* In2Te3 [I41md], Zn on In's site: r²SCAN+rVV10 with HSE06 band edges (remark: further charges may be stable) 300 K emission peak width (FWHM) for capture of a CBM electron by the 0 charge state 0.35 eV